Computed values

CaMnOS [Cmc21] by r²SCAN -> constant-volume heat capacity at 50 K 17.6 J/(mol K), constant-volume heat capacity at 100 K 45.6 J/(mol K), constant-volume heat capacity at 200 K 75.6 J/(mol K), constant-volume heat capacity at 298 K 86.8 J/(mol K), constant-volume heat capacity at 600 K 96.0 J/(mol K), constant-volume heat capacity at 1000 K 98.4 J/(mol K)
monoclinic MgSnAsP [Cc] by r2SCAN+rVV10 -> constant-volume heat capacity at 50 K 26.4 J/(mol K), constant-volume heat capacity at 100 K 53.6 J/(mol K), constant-volume heat capacity at 200 K 81.2 J/(mol K), constant-volume heat capacity at 298 K 90.4 J/(mol K), constant-volume heat capacity at 600 K 97.2 J/(mol K), constant-volume heat capacity at 1000 K 98.8 J/(mol K)
rhombohedral PbBi2CdO6 [R3] by r²SCAN -> constant-volume heat capacity at 50 K 58 J/(mol K), constant-volume heat capacity at 100 K 115 J/(mol K), constant-volume heat capacity at 200 K 184 J/(mol K), constant-volume heat capacity at 298 K 214 J/(mol K), constant-volume heat capacity at 600 K 239 J/(mol K), constant-volume heat capacity at 1000 K 246 J/(mol K)
rhombohedral YZnPO [R-3m] by r²SCAN -> constant-volume heat capacity at 50 K 17.6 J/(mol K), constant-volume heat capacity at 100 K 45.2 J/(mol K), constant-volume heat capacity at 200 K 75.2 J/(mol K), constant-volume heat capacity at 298 K 86.8 J/(mol K), constant-volume heat capacity at 600 K 96.4 J/(mol K), constant-volume heat capacity at 1000 K 98.4 J/(mol K)
mercury thioindate thiospinel (HgIn2S4) by r²SCAN -> constant-volume heat capacity at 50 K 54.6 J/(mol K), constant-volume heat capacity at 100 K 103.6 J/(mol K), constant-volume heat capacity at 200 K 148.4 J/(mol K), constant-volume heat capacity at 298 K 161.7 J/(mol K), constant-volume heat capacity at 600 K 171.5 J/(mol K), constant-volume heat capacity at 1000 K 173.6 J/(mol K)
trigonal Ba3HfSn2O9 [P-3m1] by r²SCAN -> constant-volume heat capacity at 50 K 64 J/(mol K), constant-volume heat capacity at 100 K 158 J/(mol K), constant-volume heat capacity at 200 K 261 J/(mol K), constant-volume heat capacity at 298 K 309 J/(mol K), constant-volume heat capacity at 600 K 354 J/(mol K), constant-volume heat capacity at 1000 K 366 J/(mol K)
Gd2O2Te [I4/mmm] by r²SCAN -> constant-volume heat capacity at 50 K 37.5 J/(mol K), constant-volume heat capacity at 100 K 66.0 J/(mol K), constant-volume heat capacity at 200 K 95.5 J/(mol K), constant-volume heat capacity at 298 K 108.5 J/(mol K), constant-volume heat capacity at 600 K 120.0 J/(mol K), constant-volume heat capacity at 1000 K 123.0 J/(mol K)
rhombohedral K4MgBr6 [R-3c] by r2SCAN+rVV10 -> constant-volume heat capacity at 50 K 143 J/(mol K), constant-volume heat capacity at 100 K 222 J/(mol K), constant-volume heat capacity at 200 K 258 J/(mol K), constant-volume heat capacity at 298 K 267 J/(mol K), constant-volume heat capacity at 600 K 273 J/(mol K), constant-volume heat capacity at 1000 K 274 J/(mol K)
hessite (disilver telluride) (Ag2Te) by r²SCAN -> constant-volume heat capacity at 50 K 48.3 J/(mol K), constant-volume heat capacity at 100 K 66.0 J/(mol K), constant-volume heat capacity at 200 K 72.3 J/(mol K), constant-volume heat capacity at 298 K 73.8 J/(mol K), constant-volume heat capacity at 600 K 74.7 J/(mol K), constant-volume heat capacity at 1000 K 74.7 J/(mol K) [measured: heat capacity 87.5 J/(mol K) (298 K)]
orthorhombic Sr5Si2P6 [Pbam] by r2SCAN+rVV10 -> constant-volume heat capacity at 50 K 77 J/(mol K), constant-volume heat capacity at 100 K 177 J/(mol K), constant-volume heat capacity at 200 K 266 J/(mol K), constant-volume heat capacity at 298 K 295 J/(mol K), constant-volume heat capacity at 600 K 316 J/(mol K), constant-volume heat capacity at 1000 K 321 J/(mol K)
monoclinic Ba5SrO6 [C2/m] by r²SCAN -> constant-volume heat capacity at 50 K 97 J/(mol K), constant-volume heat capacity at 100 K 192 J/(mol K), constant-volume heat capacity at 200 K 259 J/(mol K), constant-volume heat capacity at 298 K 280 J/(mol K), constant-volume heat capacity at 600 K 294 J/(mol K), constant-volume heat capacity at 1000 K 298 J/(mol K)
monoclinic Zn3TeS2 [Cc] by r²SCAN -> constant-volume heat capacity at 50 K 43.8 J/(mol K), constant-volume heat capacity at 100 K 89.4 J/(mol K), constant-volume heat capacity at 200 K 127.2 J/(mol K), constant-volume heat capacity at 298 K 138.6 J/(mol K), constant-volume heat capacity at 600 K 147.0 J/(mol K), constant-volume heat capacity at 1000 K 148.8 J/(mol K)
orthorhombic HfNiSi [Pnma] by r²SCAN -> constant-volume heat capacity at 50 K 14.1 J/(mol K), constant-volume heat capacity at 100 K 37.2 J/(mol K), constant-volume heat capacity at 200 K 59.1 J/(mol K), constant-volume heat capacity at 298 K 66.6 J/(mol K), constant-volume heat capacity at 600 K 72.6 J/(mol K), constant-volume heat capacity at 1000 K 74.1 J/(mol K)
monoclinic AgMn3O8 [C2/m] by r2SCAN+U -> constant-volume heat capacity at 50 K 37 J/(mol K), constant-volume heat capacity at 100 K 98 J/(mol K), constant-volume heat capacity at 200 K 181 J/(mol K), constant-volume heat capacity at 298 K 226 J/(mol K), constant-volume heat capacity at 600 K 275 J/(mol K), constant-volume heat capacity at 1000 K 290 J/(mol K)
rhombohedral CdIn4P4Se [R3m] by r2SCAN+rVV10 -> constant-volume heat capacity at 50 K 81 J/(mol K), constant-volume heat capacity at 100 K 144 J/(mol K), constant-volume heat capacity at 200 K 207 J/(mol K), constant-volume heat capacity at 298 K 228 J/(mol K), constant-volume heat capacity at 600 K 244 J/(mol K), constant-volume heat capacity at 1000 K 247 J/(mol K)
rhombohedral aluminium nitride (AlN) [R3m] by r²SCAN -> constant-volume heat capacity at 50 K 0.8 J/(mol K), constant-volume heat capacity at 100 K 5.4 J/(mol K), constant-volume heat capacity at 200 K 19.0 J/(mol K), constant-volume heat capacity at 298 K 29.6 J/(mol K), constant-volume heat capacity at 600 K 43.0 J/(mol K), constant-volume heat capacity at 1000 K 47.2 J/(mol K) [measured: AlN (P63mc): heat capacity 30.2 J/(mol K) (ceramic, 300 K)]